Simulation summary

Within DFT-r2SCAN, KBaNbMoO6 (Fddd) is found to have a compression modulus of 181 GPa.